Computed values

R-3m Sr2NBr(0001)/R-3m Sr2NI(0001) stack, fit 2 | r²SCAN+rVV10 with HSE06 band edges | VBO (film relative to the substrate) -0.0281 eV | CBO (film relative to the substrate) 0.0510 eV
rhombohedral In3ScS6 (R3, rhombohedral), (0001)-oriented surface | r2SCAN | surface formation energy 0.27 J m-2
SrIrGe3 (I4mm) | r2SCAN | axial strain εa (%) at a volume strain of 1% 0.35 | percent change in lattice parameter c per 1% change in volume 0.29
orthorhombic AlCa2Ge3 (Pnma, orthorhombic) | r2SCAN | magnetic moment 0.00 Bohr magnetons per atom
CsInO2 (R-3m) | HSE06 | computed smallest direct gap 3.568 eV
RbTiBr3 (P-1) | HSE06 | ion-clamped dielectric constant 3.26 | refractive index (RI) 1.81 | birefringence Δn 0.140 | below-bandgap Fresnel reflectance 0.082 | electronic part of the polarisability (αel) 15.8 Å³ per formula unit
triclinic C20H20Cu5N6O14 (P-1, triclinic) | r²SCAN+rVV10 | μ0M 0.019 T
monoclinic Ba6OSe3S2 (C2/m, monoclinic) | r²SCAN+rVV10 shifted to the HSE06 gap | photon energy at which the direct absorption coefficient reaches 1 μm⁻¹ 3.02 eV | computed excess of the optical onset over the energy gap 0.25 eV | photon energy at which the direct absorption coefficient reaches 10 μm⁻¹ 3.32 eV | 589 nm absorption coefficient due to k-conserving transitions 0.00 per μm | limiting efficiency of a 0.5-micrometre-thick solar cell based on the direct absorption spectrum 4.2 %
triclinic C17H16O2 (P-1, triclinic) | r²SCAN+rVV10 | first-neighbor distance r(C–H) 1.08 Å | first-neighbor distance r(C–O) 1.22 Å | minimum C–C interatomic distance 1.38 Å
tetragonal Rh14Ni (P42/mnm, tetragonal), (111)-oriented surface | r2SCAN | surface formation energy 2.08 J m-2
chalcopyrite BeSiN2 (I-42d, tetragonal) | HSE06+D3 | computed band gap Eg 4.88 eV
rhombohedral TiLi2TeO6 (R3, rhombohedral) | PBEsol | static dielectric constant 15.3
V4In3 (P6/mmm) | MACE-MPA-0 (machine-learned potential) (remark: not the ground state) | bulk modulus 86 GPa
hexagonal Al3CuMg3Ge2 (P-62m, hexagonal), (10-10)-oriented surface, 11.6 Å slab | PBEsol | computed band gap Eg 0.00 eV
tetragonal Bi4Pt2Sr (P42/mnm, tetragonal) | r²SCAN+rVV10 | magnitude of e²qQ/h at the Bi site 239 MHz | highest nuclear quadrupole resonance frequency of bismuth 39.6 MHz
orthorhombic GaPdSc (Pnma, orthorhombic), Ga and Pd on each other's sites, charge: 0 | r2SCAN | antisite pair formation energy (nearby sites) 0.88 eV